{"compound": "orthorhombic Hg3SeTe2", "space_group": "C222", "method": "DFT-r2SCAN", "unit cell volume [Å³]": 360.1, "number of formula units Z": 2}
{"compound": "rhombohedral Al3NiW2", "space_group": "R-3m", "method": "PET-OMat-S (machine-learned potential)", "unit cell volume (hexagonal axes, 18 atoms) [Å³]": 251.6, "volume per atom [Å³]": 13.98}
{"compound": "bcc Fe", "space_group": "Im-3m", "method": "DFT (LDA)", "unit cell volume [Å³]": 20.94, "number of atoms in the cell": 2}
{"compound": "monoclinic MoMgLiF6", "space_group": "Cm", "method": "r2SCAN+U", "unit cell volume [Å³]": 204.7, "number of atoms in the cell": 18}
{"compound": "orthorhombic Ni3Mo", "space_group": "Pmmn", "method": "DFT-PBEsol", "unit cell volume [Å³]": 91.39, "number of formula units Z": 2, "volume per atom [Å³]": 11.42}
{"compound": "monoclinic Mg3Sr2H10", "space_group": "C2/m", "method": "DFT-r2SCAN", "unit cell volume [Å³]": 687.0, "number of atoms in the cell": 60, "volume per atom [Å³]": 11.45}
{"compound": "Ta2NbWS6", "space_group": "R3", "method": "DFT-r2SCAN", "unit cell volume (hexagonal axes, Z = 3) [Å³]": 529.6}
{"compound": "cubic AlMoCoTi", "space_group": "F-43m", "method": "revTPSS", "remark": "doubtful: the cell isn't fully relaxed", "unit cell volume [Å³]": 222.7, "number of formula units Z": 4}
{"compound": "cubic InMg31Ge16", "space_group": "I-43m", "method": "B3LYP", "unit cell volume (96 atoms) [Å³]": 2124}
{"compound": "orthorhombic PbH2", "space_group": "Pnma", "method": "PET-OMat-S (machine-learned potential)", "unit cell volume [Å³]": 212.2, "number of atoms in the cell": 12}
{"compound": "AgCuF6", "space_group": "P312", "method": "HISS", "unit cell volume (Z = 1) [Å³]": 93.84, "volume per atom [Å³]": 11.73}
{"compound": "orthorhombic AuCuIn2", "space_group": "Amm2", "method": "rev-vdW-DF2", "unit cell volume (8 atoms) [Å³]": 163.2}
{"compound": "pyrite ReN2", "method": "DFT-r2SCAN", "unit cell volume [Å³]": 119.2, "number of atoms in the cell": 12}
{"compound": "SnS2", "space_group": "P42/nmc", "method": "PET-MAD-S 1.6+D3(BJ) (machine-learned potential)", "unit cell volume [Å³]": 153.7, "number of formula units Z": 2, "volume per atom [Å³]": 25.62}
{"compound": "orthorhombic PtSi", "space_group": "Pnma", "method": "DFT-PBEsol", "unit cell volume (8 atoms) [Å³]": 119.1, "volume per atom [Å³]": 14.89}
{"compound": "tetragonal Al2Ir2Mg", "space_group": "I4/mmm", "method": "r2SCAN+rVV10", "unit cell volume [Å³]": 142.6, "number of formula units Z": 2}
{"compound": "tetragonal Ni2Pt4ZrHf", "space_group": "I4/mmm", "method": "AM05", "unit cell volume [Å³]": 236.2, "number of formula units Z": 2}
{"compound": "orthorhombic MoYb2N4", "space_group": "Pnma", "method": "DFT-r2SCAN", "unit cell volume [Å³]": 369.6, "number of atoms in the cell": 28}
{"compound": "monoclinic AuPt7O16", "space_group": "C2/m", "method": "DFT-r2SCAN", "unit cell volume (48 atoms) [Å³]": 520.8}
{"compound": "trigonal HgAsP", "space_group": "P3m1", "method": "DFT-PBEsol", "unit cell volume (3 atoms) [Å³]": 69.19, "volume per atom [Å³]": 23.06}
{"compound": "tetragonal Sn2InMgBa", "space_group": "I-4m2", "method": "DFT-PBEsol", "unit cell volume [Å³]": 293.4, "number of formula units Z": 2, "volume per atom [Å³]": 29.34}
{"compound": "monoclinic In6PAs5", "space_group": "Cm", "method": "SevenNet-0 (machine-learned potential)", "unit cell volume [Å³]": 695.6, "number of formula units Z": 2}
{"compound": "monoclinic Rh4La3CaO12", "space_group": "Pm", "method": "DFT-r2SCAN", "unit cell volume [Å³]": 244.6, "number of formula units Z": 1}
{"compound": "orthorhombic ICl", "space_group": "Cmcm", "method": "HSE06+D3", "unit cell volume [Å³]": 310.1, "number of atoms in the cell": 8}